{"formula": "Ag2MgSiS4", "sg": "I-4", "case": "N dopant on a S site, in the growth limit that most favours this defect", "xc": "r²SCAN with HSE06 band edges", "remark": "further charges may be stable", "energy of formation for net charge +1 with the electron chemical potential at the VBM [eV]": 3.56, "energy of formation for net charge 0 with the electron chemical potential at the VBM [eV]": 2.98, "energy of formation for net charge -1 with the electron chemical potential at the VBM [eV]": 3.79}
{"formula": "half-Heusler ScPtSb", "xc": "HSE06 with spin–orbit coupling", "intrinsic S at 600 K [μV/K]": 301, "intrinsic S at 900 K [μV/K]": 178}